Simulation summary

formula  space group  theory  Poisson's ratio (Voigt–Reuss–Hill average)  aggregate compressional wave velocity V$_P$ [km s⁻¹]  polycrystalline transverse sound velocity [km s⁻¹]  Debye temperature derived from elastic moduli [K]
Ga1 Hf4 S8  No. 216  DFT (PBEsol)  0.289  3.629  1.978  239.1
Ba1 Nb1 O6 Sr1 Ti1  No. 216  DFT (PBEsol)  0.259  7.319  4.173  591.7
magnesium hexafluorostannate (MgSnF$_6$)  No. 225  DFT (PBEsol)  0.289  6.049  3.296  439.2
Ni4 Rh1 Ti1  No. 216  r2SCAN meta-GGA  0.295  6.417  3.459  505.4